First-principles data

Calculations on Ca2CoGa6 (P-3m1) with r²SCAN yield a magnetic moment of 0.00 μB/formula unit.

With r²SCAN, we obtain for KTaW2Si6N12 (P-62m) a magnetic moment per formula unit of 0.00 μB.

Calculations on Y3FeAlS7 (P6_3) with r²SCAN yield a magnetic moment of 0.00 μB per formula unit.

Calculations on Rb2LiVCl6 (P-3m1) with r2SCAN+rVV10 (remark: the magnetic order is undecided) yield a magnetic moment of 0.00 μB per formula unit.

Calculations on BaIn2Sb4 (Pnma) with r2SCAN+rVV10 yield a magnetic moment of 0.00 μB per formula unit.

Calculations on Y2FeIrGa4 (Amm2) with r²SCAN (remark: not the ground state) yield a net moment per formula unit of 2.73 μB.

With r²SCAN, we obtain for ScTa6Ge (Pm) (remark: the magnetic order is undecided) a magnetic moment of 0.11 μB/formula unit.

Calculations on Nb2Fe3 (I4/mmm) with r²SCAN (remark: another spin order may be lower) yield a net moment per formula unit of 5.00 μB.

Calculations on Nb2VAu9 (P-3m1) with LDA (remark: another spin order may be lower) yield a net magnetic moment of 6.95 μB per formula unit.

With r²SCAN, we obtain for Mn3Si (Pm-3m) a total spin moment of 1.54 μB/formula unit.

With AM05, we obtain for Cr2(SO4)3 (R-3) (remark: in its own antiferromagnetic order) a magnetic moment per formula unit of 0.00 μB.

Calculations on Mn4Co8Sn3Si (R-3m) with r²SCAN (remark: another spin order may be lower) yield a total spin moment of 20.39 μB per formula unit.

Calculations on IrAsTe (P2_13) with r²SCAN yield a net magnetic moment of 0.00 μB/formula unit.

With PBE, we obtain for Mn2CoAgSb2 (R3m) (remark: another spin order may be lower) a magnetic moment of 8.05 μB per formula unit.

Calculations on SiO2 (P2/m) with r²SCAN yield a total magnetic moment per formula unit of 0.00 Bohr magnetons.

Calculations on GaH2(BH4) (P2_1) with r2SCAN+D4 yield a total magnetic moment per formula unit of 0.00 μB.

With HSE06, we obtain for KSrP (Pnma) a magnetic moment of 0.00 μB per formula unit.

Calculations on PaPuVO6 (P-31c) with r²SCAN yield a magnetic moment per formula unit of 6.00 μB.

With HSE06, we obtain for Mg2CdZnSe4 (I-42m) a magnetic moment of 0.00 μB per formula unit.

Calculations on MgV8O20 (Pm) with r2SCAN+rVV10 (remark: the magnetic order is undecided) yield a total magnetic moment per formula unit of 2.00 μB.

Calculations on kotoite-type Mn3(BO3)2 with r2SCAN+U yield a magnetic moment of 0.00 μB per formula unit.

Calculations on CoRu2Sb (P4/mmm) with HSE06 (remark: not the ground state) yield a magnetic moment per formula unit of 3.44 μB.

With r2SCAN+rVV10, we obtain for K4AgInTe4 (I222) a total magnetic moment of 0.00 μB/formula unit.

With PBEsol, we obtain for Cr3NbHf2N6 (P3m1) (remark: another spin order may be lower) a magnetic moment per formula unit of 7.07 μB.